Task: estimate the DFT (LDA) result for Ta2Mo3Ni [R-3m] (on the lattice of Ta2V3Ni).
Answer: near-Fermi-level density of states (DOS, window half-width ≈ 0.2 eV) 1.047 states/eV per atom

Q: What does hybrid DFT (HSE06) give for the W-Pd-Ni compound WPdNi<sub>6</sub> [P4/mmm]?
A: The near-Fermi-level density of states (DOS, window half-width ≈ 0.2 eV) is 0.317 states/eV per atom.

Task: estimate the DFT (r2SCAN) result for VMoSi2C4 [P3m1] (at 4 GPa).
Answer: near-Fermi-level density of states (DOS, window half-width ≈ 0.2 eV) 0.423 states/eV per atom

Q: What does r²SCAN+D3(BJ) give for RuCu<sub>2</sub>O<sub>5</sub> (ruthenium copper oxide) [I4mm] (-2.4% equibiaxial strain in (001))?
A: The near-Fermi-level density of states (DOS, window half-width ≈ 0.2 eV) is 0.209 states/eV per atom, the strain energy per atom is 14.98 meV atom⁻¹ and the average in-plane stress (tensile positive) is -6.217 GPa.

Task: estimate the DFT (r2SCAN) result for Sr<sub>2</sub>Ti<sub>2</sub>Bi<sub>2</sub>OF<sub>2</sub> [I4/mmm].
Answer: near-Fermi-level density of states (DOS, window half-width ≈ 0.2 eV) 0.414 states/eV per atom

Q: What does r²SCAN+D3(BJ) give for Pd<sub>3</sub>S (palladium sulfide) [Cmcm]?
A: The near-Fermi-level density of states (DOS, window half-width ≈ 0.2 eV) is 0.329 states/eV per atom.

Task: estimate the r²SCAN+rVV10 result for Cd4Bi2O [I4/mmm].
Answer: near-Fermi-level density of states (DOS, window half-width ≈ 0.2 eV) 0.263 states/eV per atom

Task: estimate the HSE12s result for the Ru-Cu-Ti compound RuCuTi<sub>2</sub> [Fm-3m].
Answer: near-Fermi-level density of states (DOS, window half-width ≈ 0.2 eV) 0.498 states/eV per atom and mean Fermi speed 4.109 10⁵ m/s

Task: estimate the r²SCAN+rVV10 result for TaTiPtSe6 [Cm] (pressure: 0.5 GPa).
Answer: near-Fermi-level density of states (DOS, window half-width ≈ 0.2 eV) 0.513 states/eV per atom

Q: What does BEEF-vdW give for NbWTe4 [#10]?
A: The near-Fermi-level density of states (DOS, window half-width ≈ 0.2 eV) is 0.544 states/eV per atom.

Task: estimate the optB88-vdW result for a (101)-oriented surface of Ti-Ir-Rh compound Ti<sub>4</sub>IrRh [P4/mmm] (11.6-Å-thick slab).
Answer: near-Fermi-level density of states (DOS, window half-width ≈ 0.2 eV) 0.811 states/eV per atom

Task: estimate the r²SCAN+SOC result for YPd2AlGa2 [P-3m1].
Answer: near-Fermi-level density of states (DOS, window half-width ≈ 0.2 eV) 0.456 states/eV per atom